Computed values

Calculations on AlTa2O6 (P42/mnm) with DFT-HSE06 yield a static ε_r of 25. Calculations on Ba4PoTe3 (Pm-3m) with DFT-PBEsol yield a static ε_r of 14. With DFT-PBEsol, we obtain for AuKBr2 (P63/mmc, No. 194) a static ε_r of 4. With DFT-PBEsol, we obtain for rhombohedral lanthanum gallate a static ε_r of 34. As measured, LaGaO3 (distorted perovskite, Pnma) has a static permittivity of 25. Calculations on magnesium orthosilicate (P-3m1, No. 164) with DFT-r2SCAN yield a static ε_r of 8. Experiment gives Mg2SiO4 (forsterite, Pnma) a static permittivity of 6.2 (298 K). Calculations on TiSi3C4 (Pmm2, No. 25) (under biaxial strain of +1% in the (001) plane) with DFT-PBEsol yield a static ε_r of 15. With r2SCAN0, we obtain for BeCd3Te4 (P-43m, No. 215) a static ε_r of 10. With DFT-PBEsol, we obtain for ZnMgRb2STe2 (Cm, No. 8) (lattice fixed to that of K2MgZnSTe2) a static ε_r of 9.